AlTaO4 in C2/m, Ta 4f7/2 core level by HSE06 -> binding energy from the valence band top 22.59 eV
MgB2C2 in Cmce, Mg 2p3/2 core level by HSE06 -> binding energy from the valence band top 49.57 eV
In2Se3 in P-3m1, In 3d5/2 core level by HSE06 -> binding energy from the valence band top 441.11 eV
SrGa4O7 in C2/c, O 1s core level by HSE06 -> binding energy from the valence band top 527.19 eV
AgCu2AsS4 in I-42m, S 2p core level, reference: 2H-TaS2, in space group 194 by r2SCAN -> binding energy from the valence band top 162.13 eV, binding energy shift 1.32 eV, initial state part of the shift 1.17 eV, screening part of the shift 0.16 eV
Cd8Te7Se in F-43m, Te 3d5/2 core level by HSE06 -> binding energy from the valence band top 568.80 eV
RbSmMgS3 in P21/m, S 2p3/2 core level by HSE06 -> binding energy from the valence band top 159.46 eV
CdZn7Se8 in F-43m, Se 3d5/2 core level by HSE06 -> binding energy from the valence band top 52.51 eV
WO3 in P-421m, W 4f7/2 core level by HSE06 -> binding energy from the valence band top 32.83 eV
cubic ZrV2O7 in Pa-3, V 2p core level, reference: vanadium, in space group 229 by r2SCAN -> binding energy from the valence band top 514.42 eV, binding energy shift 2.32 eV, initial state part of the shift 0.26 eV, screening part of the shift 2.07 eV
Zn2SnSiAs4 in I-4, As 3d5/2 core level by HSE06 -> binding energy from the valence band top 40.07 eV
larnite (Ca2SiO4), O 1s core level, reference: IrO2, in space group 136 by r2SCAN -> binding energy from the valence band top 528.56 eV, binding energy shift -1.44 eV, initial state part of the shift -3.88 eV, screening part of the shift 2.44 eV